Simulation summary

Sc2MnRh5B2 [P4/mbm, No. 127]
functional: r2SCAN
remark: metallic, and in good metals electrons carry most of the heat
B/G: 2.09
compressional wave velocity: 6.18 km s⁻¹
S-wave velocity VS: 3.34 km s⁻¹
Debye velocity: 3.73 km s⁻¹
ΘD: 469 K
minimum lattice contribution to the thermal conductivity: 1.3 W m-1 K-1